Crystal	Space group	Theory	Remark	Result
KTlTe2	I4/mcm	PBEsol	-	cell volume V (16 atoms) 536.7 Å³; volume per atom 33.54 Å³
Cd4HgSTe4	R3m	SOGGA	-	cell volume V (hexagonal axes, 30 atoms) 957.1 Å³; volume per atom 31.90 Å³
Co2O10RuSr5	I4/mmm	PBE+U	-	unit cell volume 502.6 Å³; number of formula units Z 2
Ca2CoO3	C2/m	PET-OMat-S (machine-learned potential)	not the ground state	unit cell volume (Z = 2) 151.8 Å³
GeO4Si	Cmmm	MACE-MPA-0+D3(BJ) (machine-learned potential)	-	unit cell volume 104.7 Å³; number of formula units Z 2; volume per atom 8.724 Å³
Ba2FeO4	P2_1/c	r²SCAN	-	volume of the unit cell (28 atoms) 472.9 Å³
Al2Ir2MnNiZr2	Fmm2	GAM	-	volume of the unit cell 964.4 Å³; number of atoms in the cell 64
Sr2IrSi	R3m	r²SCAN	-	unit cell volume (hexagonal axes) 377.0 Å³; number of formula units Z 3
Ba3Te5Ti	Imm2	r2SCAN+rVV10	-	volume of the unit cell 2411 Å³; number of formula units Z 8
Cd2NiC10N4O8H14Cl4	P-1	LDA	-	unit cell volume 476.7 Å³; number of atoms in the cell 43
Ba2H6Pd	C2/m	r2SCAN+rVV10	-	conventional cell volume (Z = 2) 270.7 Å³
N6Ta5Zr3	C2/m	BEEF-vdW	-	unit cell volume (28 atoms) 354.5 Å³